1. CoAsO₄ in C2/m, #12, under biaxial strain of -1.2% in the (100) plane: r2SCAN+D3(BJ) longest distance from As to its first shell of neighbours 1.879 Å, strain normal to the (100) plane 0.779 %